Computed values

GFN1-xTB (tight binding) run on Ti2CN [P4/nmm], 2 + 2 superlattice finished: mean atomic volume = 9.5 A^3/atom
PET-OMAD-S (machine-learned potential) run on trigonal Ti2C [No. 166] finished: mean atomic volume = 12.9 A^3/atom
PET-OMAD-S (machine-learned potential) run on Hg2SSe [P3m1] finished: mean atomic volume = 27.0 A^3/atom
DFT-r2SCAN run on NaAuHfF6 [No. 174] finished: D_calc = 7.74 g/cm³, atomisation energy per atom = 4.78 eV atom⁻¹